{"formula": "Ir6Al2B", "sg": "No. 225", "case": "(111) face, thickness t = 4.5 Å", "xc": "HSE06 hybrid DFT", "D(E) averaged from about 0.2 eV below to about 0.2 eV above E_F [states/eV per atom]": 0.636}
{"formula": "Sr2ScSbO6", "sg": "No. 14", "case": "(010) face, 2 O termination above Sr2ScSbO2, from the bulk band edges", "xc": "HSE06 hybrid DFT", "conduction band minimum below the vacuum level [eV]": 1.86}
{"formula": "SrZn2O3", "sg": "No. 71", "xc": "r2SCAN meta-GGA", "Fröhlich coupling constant α_h": 4.0, "electron Fröhlich coupling constant": 1.7}
{"formula": "GdBiV2O8", "sg": "No. 119", "xc": "r2SCAN meta-GGA", "saturation magnetisation μ_0M_s [T]": 0.48}
{"formula": "LiPbGdSe3", "sg": "No. 12", "xc": "r2SCAN+rVV10 shifted to the HSE06 gap", "principal refractive index at 589 nm (axis inclined 5° to c)": 3.08, "refractive index n along [010] at λ = 589 nm": 3.37, "589 nm index of refraction with vibration direction approximately normal to (100)": 3.51}
{"formula": "MgAu6", "sg": "No. 123", "case": "In_Au (8-fold site), 1/24 substitution", "xc": "r2SCAN+SOC", "D(E) averaged from about 0.4 eV below to about 0.4 eV above E_F [states/eV per atom]": 0.289}
{"formula": "Cr3Si (trichromium silicide)", "sg": "No. 223", "case": "under biaxial strain of +1% in the (001) plane", "observed": "unstrained Cr3Si (A15, Pm-3n): band gap 0 eV (metallic, no gap)", "xc": "r2SCAN-L", "theoretical bandgap [eV]": 0.00}
{"formula": "GaTaO4", "sg": "Pnc2", "case": "at 300 K", "xc": "r2SCAN meta-GGA", "phononic part of the thermal conductivity [W/(m K)]": 6.7, "isotope-pure lattice thermal conductivity (LTC) [W/(m K)]": 6.7, "phonon thermal conductivity for a grain size of 100 nm [W/(m K)]": 4.4, "lattice thermal diffusivity [mm²/s]": 2.3, "constant-volume heat capacity [MJ/(m³ K)]": 2.89, "heat-capacity-weighted phonon–phonon linewidth in per cent of frequency": 2.5}